{"formula": "barium samarium osmium oxide (Ba2SmOsO6)", "sg": "Fm-3m", "xc": "r2SCAN and HSE06", "remark": "has imaginary modes", "optical dielectric constant": 4.78, "optical index n": 2.19, "double refraction": 0.000, "reflectivity below the band gap": 0.139, "optical polarizability [Å³ per formula unit]": 20.2, "ω_LO,max [cm⁻¹]": 724}